Computed values

intermetallic CsNa3 (P4/mmm, tetragonal) / MACE-MPA-0 (machine-learned potential) / cell volume 212.3 Å³ / number of atoms in the cell 4
10H-ZnS (P63mc) / DFT-r2SCAN / cell volume 391.4 Å³ / number of formula units Z 10 / volume per atom 19.57 Å³